AMSET without the carriers' screening of phonons (r2SCAN's bands fitted to HSE06's, with spin-orbit coupling) gives silver zinc tin sulfide [I4̄2m] a fraction of electron scattering due to polar phonons in the pure crystal at 900 K of 92 %, a thermoelectric power factor (PF) anisotropy ratio, best/worst axis, with electron doping optimised for the best axis (AMSET, T = 900 K) of 1.3, a (S²σ)_max along the best-performing axis (n-type, T = 900 K, AMSET) of 6.1 μW/(cm K²), an electrical conductivity at an electron concentration of 10¹⁹ cm⁻³ and 900 K (AMSET) of 85 S/cm and an electron mobility at n = 10¹⁹ cm⁻³ and 900 K (AMSET) of 53 cm2/V·s.
AMSET without the carriers' screening of phonons (r2SCAN's bands fitted to HSE06's, with spin-orbit coupling) predicts that ScNbO₂(SeO₃)₂ [P2₁/c] has a fraction of electron scattering due to polar phonons in the pure crystal at 900 K of 93 %, a thermoelectric power factor (PF) anisotropy ratio, best/worst axis, with electron doping optimised for the best axis (AMSET, T = 900 K) of 6.1, a (S²σ)_max along the best-performing axis (n-type, T = 900 K, AMSET) of 0.3 μW/(cm K²), an electrical conductivity at an electron concentration of 10¹⁹ cm⁻³ and 900 K (AMSET) of 0.00 S/cm and an electron mobility at n = 10¹⁹ cm⁻³ and 900 K (AMSET) of 0.0 cm2/V·s.